DFT results

B2 AlRu was studied in r²SCAN+SOC, where its unit-cell volume equals 26.60 Å³ and its number of atoms in the cell equals 2.

AlZnSbTe in Pmn21, no. 31 was studied in r²SCAN+rVV10, where its cell volume (Z = 2) equals 229.3 Å³.